Simulation summary

We ran r²SCAN+rVV10 on Ce2AsI2 (P-3m1, #164) and found that its energy above the hull (EAH) is 0.0 meV atom⁻¹, its E_coh is 4.61 eV atom⁻¹, its electronic DOS g(EF) is 0.46 per eV per atom, its unenhanced Sommerfeld coefficient γ is 5.40 mJ/(mol K²), its ρ_calc is 5.72 g/cm³ and its heat of formation with spin-orbit effects included is -1.674 eV atom⁻¹.

We ran r²SCAN on La2Pt2Ag3 (C2/m) and found that its energy above the hull (EAH) is 58 meV atom⁻¹, its E_coh is 4.65 eV atom⁻¹, its electronic DOS g(EF) is 0.44 per eV per atom, its unenhanced Sommerfeld coefficient γ is 7.21 mJ/(mol K²), its ρ_calc is 10.6 g/cm³ and its heat of formation with spin-orbit effects included is -0.653 eV atom⁻¹.

We ran r²SCAN on PtAg2Zn3 (Cmmm, #65) and found that its energy above the hull (EAH) is 63 meV atom⁻¹, its E_coh is 2.87 eV atom⁻¹, its electronic DOS g(EF) is 0.29 per eV per atom, its unenhanced Sommerfeld coefficient γ is 4.02 mJ/(mol K²), its ρ_calc is 11.11 g/cm³ and its heat of formation with spin-orbit effects included is -0.218 eV atom⁻¹.

We ran r²SCAN on Ag6Au5Ga (Immm) and found that its energy above the hull (EAH) is 25 meV atom⁻¹, its E_coh is 3.17 eV atom⁻¹, its electronic DOS g(EF) is 0.27 per eV per atom, its unenhanced Sommerfeld coefficient γ is 7.7 mJ/(mol K²), its ρ_calc is 13.65 g/cm³ and its heat of formation with spin-orbit effects included is -0.069 eV atom⁻¹.

When LaIrC2 (Cc) is calculated with r²SCAN, the energy above the hull (EAH) is 12 meV atom⁻¹, the E_coh is 6.99 eV atom⁻¹, the electronic DOS g(EF) is 0.15 per eV per atom, the unenhanced Sommerfeld coefficient γ is 1.36 mJ/(mol K²), the ρ_calc is 9.68 g/cm³ and the heat of formation with spin-orbit effects included is -0.412 eV atom⁻¹.

When AgCrTiS4 (P2_1/m, #11) is calculated with r²SCAN, the energy above the hull (EAH) is 44 meV atom⁻¹, the E_coh is 4.29 eV atom⁻¹, the electronic DOS g(EF) is 0.37 per eV per atom, the unenhanced Sommerfeld coefficient γ is 6.02 mJ/(mol K²) and the ρ_calc is 4.25 g/cm³.

When CaYPt4 (F-43m, #216) is calculated with r²SCAN, the energy above the hull (EAH) is 22 meV atom⁻¹, the E_coh is 5.92 eV atom⁻¹, the electronic DOS g(EF) is 0.71 per eV per atom, the unenhanced Sommerfeld coefficient γ is 10.02 mJ/(mol K²), the ρ_calc is 13.51 g/cm³ and the heat of formation with spin-orbit effects included is -1.081 eV atom⁻¹.

We ran r²SCAN on MgNiCu2 (P4/mmm, #123) and found that its energy above the hull (EAH) is 53 meV atom⁻¹, its E_coh is 3.60 eV atom⁻¹, its electronic DOS g(EF) is 0.23 per eV per atom, its unenhanced Sommerfeld coefficient γ is 2.16 mJ/(mol K²) and its ρ_calc is 7.06 g/cm³.

We ran r²SCAN on Mg5Al2 (C2/m, #12) and found that its energy above the hull (EAH) is 39 meV atom⁻¹, its E_coh is 2.22 eV atom⁻¹, its electronic DOS g(EF) is 0.36 per eV per atom, its unenhanced Sommerfeld coefficient γ is 5.88 mJ/(mol K²) and its ρ_calc is 2.04 g/cm³.

We ran r²SCAN+rVV10 on ZnInSb2 (I-42d) and found that its energy above the hull (EAH) is 92 meV atom⁻¹, its E_coh is 2.52 eV atom⁻¹, its electronic DOS g(EF) is 0.55 per eV per atom, its unenhanced Sommerfeld coefficient γ is 5.16 mJ/(mol K²), its ρ_calc is 5.73 g/cm³ and its heat of formation with spin-orbit effects included is -0.044 eV atom⁻¹.

When YCu3Zn2 (P6/mmm, #191) is calculated with r²SCAN, the energy above the hull (EAH) is 38 meV atom⁻¹, the E_coh is 3.38 eV atom⁻¹, the electronic DOS g(EF) is 0.51 per eV per atom, the unenhanced Sommerfeld coefficient γ is 7.20 mJ/(mol K²) and the ρ_calc is 7.40 g/cm³.

We ran r²SCAN on Zr3Cu2Zn3 (P-62m, #189) and found that its energy above the hull (EAH) is 102 meV atom⁻¹, its E_coh is 3.85 eV atom⁻¹, its electronic DOS g(EF) is 0.94 per eV per atom, its unenhanced Sommerfeld coefficient γ is 17.76 mJ/(mol K²) and its ρ_calc is 7.21 g/cm³.

We ran r²SCAN on Hf3Ni7As4 (C2/m, #12) and found that its energy above the hull (EAH) is 0.0 meV atom⁻¹, its E_coh is 5.18 eV atom⁻¹, its electronic DOS g(EF) is 0.44 per eV per atom, its unenhanced Sommerfeld coefficient γ is 14.4 mJ/(mol K²), its ρ_calc is 10.79 g/cm³ and its heat of formation with spin-orbit effects included is -0.667 eV atom⁻¹.

When Ti9Te16 (P2/m, #10) is calculated with r²SCAN+rVV10, the energy above the hull (EAH) is 6 meV atom⁻¹, the E_coh is 4.22 eV atom⁻¹, the electronic DOS g(EF) is 0.51 per eV per atom, the unenhanced Sommerfeld coefficient γ is 29.8 mJ/(mol K²), the ρ_calc is 6.22 g/cm³ and the heat of formation with spin-orbit effects included is -0.839 eV atom⁻¹.

When VMnNiPt (Pmmm) is calculated with r²SCAN, the energy above the hull (EAH) is 3 meV atom⁻¹, the E_coh is 5.06 eV atom⁻¹, the electronic DOS g(EF) is 0.47 per eV per atom, the unenhanced Sommerfeld coefficient γ is 4.48 mJ/(mol K²), the ρ_calc is 11.36 g/cm³ and the heat of formation with spin-orbit effects included is -0.494 eV atom⁻¹.

We ran r²SCAN on ZnGa3Al (P-1, #2) and found that its energy above the hull (EAH) is 102 meV atom⁻¹, its E_coh is 2.61 eV atom⁻¹, its electronic DOS g(EF) is 0.31 per eV per atom, its unenhanced Sommerfeld coefficient γ is 3.65 mJ/(mol K²) and its ρ_calc is 5.83 g/cm³.